## monoclinic Rh₄Ir₅Pt (#12)
r²SCAN results
average volume per atom: 14.1 Å^3/atom

## NiAs-type NiBi (P63/mmc)
r²SCAN results
modulus of elasticity in shear: 42 GPa
Young's modulus: 110 GPa

## interface between CaSi and β-Ga₂O₃(100)
r²SCAN results
specific interfacial energy: -3.37 J/m^2

## orthorhombic Rb₂LiAlP₂ (#72)
r²SCAN+rVV10 results
ΔE_hull: 0.0 meV per atom
E_coh: 3.12 eV/atom
density ρ: 3.03 g/cc

## Rb2Al2Si3O10 (Fdd2), at 300 K
r²SCAN results
frequency below which phonons contribute 50% of κL in 100 nm grains: 224 cm⁻¹
frequency below which phonons contribute 90% of κL in 100 nm grains: 571 cm⁻¹

## monoclinic Ag₂GeF₆ (#14)
r²SCAN results
average Ag Bader charge: 0.83 e
average Ge Bader charge: 2.78 e
average F Bader charge: -0.74 e

## hexagonal Eu₃Ni₁₃B₂ (#191)
r²SCAN results
remark: metallic, and in good metals electrons carry most of the heat
bulk modulus divided by modulus of rigidity: 2.09
speed of longitudinal sound waves: 5.20 km/s
transverse speed of sound: 2.81 km/s
average acoustic velocity: 3.14 km/s
θ_Debye: 398 K
glass limit of κ_lat: 1.1 W/(m K)

## orthorhombic Ti₃NbC₂N₂ (#65), neutral Ti vacancy (next to 2 C and 4 N), 32 atoms per supercell
r²SCAN results
mean density of states in a window of roughly ±0.4 eV centred on EF: 0.286 states/eV per atom

## Ca2Pt4Ga3Sn (P-4m2)
r²SCAN results
Im ε_inter at ħω = 3 eV: 7.1
Im ε_inter at ħω = 5 eV: 6.7

## orthorhombic TaAuBe (#63)
r²SCAN results
heat of formation: -0.27 eV/atom

## tetragonal NbPt₃ (#123)
HSE results
C13: 187.1 GPa
C33: 396.1 GPa
C44: 104.7 GPa
ν (Hill average): 0.335
aggregate compressional wave velocity VP: 4.580 km/s
polycrystalline shear wave velocity: 2.282 km/s

## tetragonal Rb₃AlF₆ (#139), in the unit cell of Cs₃AlF₆
TASK results
electron effective mass m*: 0.58 m₀

## orthorhombic Y₂ThIr (#62), (010) surface plane
RPBE results
O adsorption energy (RPBE): -3.312 eV

## Hf6Al6N (Fd-3m)
r²SCAN results
average volume per atom: 17.1 Å^3/atom

## monoclinic BaGaN (#8)
r²SCAN results
mean Bader basin volume V_Bader of Ba: 28.3 Å3
mean Bader basin volume V_Bader of Ga: 27.1 Å3
mean Bader basin volume V_Bader of N: 16.6 Å3

## hexagonal Hf₃Co₂RhGa₃ (#189)
r²SCAN results
average volume per atom: 15.6 Å^3/atom